{"formula": "LaRu2Si2", "sg": "I4/mmm", "xc": "r2SCAN meta-GGA", "Si 3p orbital occupancy per atom": 2.7, "mean energy of the filled silicon 3p states measured from the Fermi level [eV]": -3.37}
{"formula": "Th(SO4)2·9H2O", "sg": "P2_1/m", "xc": "r²SCAN+rVV10", "S 3p orbital occupancy per atom": 1.2, "occupied S 3p band centre relative to the VBM [eV]": -5.73, "O 2p orbital occupancy per atom": 4.9, "occupied O 2p band centre relative to the VBM [eV]": -2.94}
{"formula": "α-Pb3V2O8", "sg": "C2", "xc": "r2SCAN meta-GGA", "O 2p orbital occupancy per atom": 4.8, "occupied O 2p band centre relative to the VBM [eV]": -2.29}
{"formula": "Sc2NH2", "sg": "P-3m1", "xc": "r2SCAN meta-GGA", "Sc 3d orbital occupancy per atom": 1.7, "mean energy of the filled scandium 3d states measured from the Fermi level [eV]": -3.28, "N 2p orbital occupancy per atom": 4.2, "mean energy of the filled nitrogen 2p states measured from the Fermi level [eV]": -3.78, "H 1s orbital occupancy per atom": 1.3, "mean energy of the filled hydrogen 1s states measured from the Fermi level [eV]": -5.40}
{"formula": "InGa3Sn2", "sg": "Cmcm", "xc": "r2SCAN meta-GGA", "In 5s orbital occupancy per atom": 1.2, "mean energy of the filled indium 5s states measured from the Fermi level [eV]": -4.89, "In 5p orbital occupancy per atom": 1.6, "mean energy of the filled indium 5p states measured from the Fermi level [eV]": -3.72, "Ga 4s orbital occupancy per atom": 1.2, "mean energy of the filled gallium 4s states measured from the Fermi level [eV]": -5.97}
{"formula": "AgInP2Se6", "sg": "P-31c", "xc": "r²SCAN+rVV10", "Ag 4d orbital occupancy per atom": 9.9, "occupied Ag 4d band centre relative to the VBM [eV]": -3.09, "In 5s orbital occupancy per atom": 1.0, "occupied In 5s band centre relative to the VBM [eV]": -6.19, "In 5p orbital occupancy per atom": 1.7, "P 3p orbital occupancy per atom": 3.0}
{"formula": "Sr5(AsO4)3F", "sg": "P6_3/m", "xc": "r2SCAN meta-GGA", "As 4s orbital occupancy per atom": 0.5, "occupied As 4s band centre relative to the VBM [eV]": -7.33, "As 4p orbital occupancy per atom": 1.2, "occupied As 4p band centre relative to the VBM [eV]": -3.91, "O 2p orbital occupancy per atom": 5.1, "occupied O 2p band centre relative to the VBM [eV]": -1.61}
{"formula": "C11H19Cl2NO3RuS2", "sg": "P-1", "xc": "r²SCAN+rVV10", "N 2p orbital occupancy per atom": 3.2, "occupied N 2p band centre relative to the VBM [eV]": -5.61, "H 1s orbital occupancy per atom": 0.6, "occupied H 1s band centre relative to the VBM [eV]": -6.14, "Ru 4d orbital occupancy per atom": 7.0, "occupied Ru 4d band centre relative to the VBM [eV]": -1.69}
{"formula": "KCdUCl6", "sg": "P-31c", "xc": "r²SCAN+U", "K 3p orbital occupancy per atom": 6.0, "occupied K 3p band centre relative to the VBM [eV]": -14.06, "Cd 4d orbital occupancy per atom": 10, "occupied Cd 4d band centre relative to the VBM [eV]": -9.21, "U 6d orbital occupancy per atom": 1.6, "U 5f orbital occupancy per atom": 3.2}
{"formula": "La6ON5", "sg": "C2/m", "xc": "r2SCAN meta-GGA", "La 5d orbital occupancy per atom": 1.4, "mean energy of the filled lanthanum 5d states measured from the Fermi level [eV]": -2.57, "La 4f orbital occupancy per atom": 0.2, "mean energy of the filled lanthanum 4f states measured from the Fermi level [eV]": -2.26, "O 2p orbital occupancy per atom": 4.8, "mean energy of the filled oxygen 2p states measured from the Fermi level [eV]": -4.42}
{"formula": "MgZr", "sg": "P4/nmm", "xc": "r2SCAN meta-GGA", "Zr 4d orbital occupancy per atom": 3.2, "mean energy of the filled zirconium 4d states measured from the Fermi level [eV]": -1.39}
{"formula": "C4H5O2N3", "sg": "P2_1", "xc": "r²SCAN+rVV10", "N 2p orbital occupancy per atom": 3.6, "occupied N 2p band centre relative to the VBM [eV]": -6.06}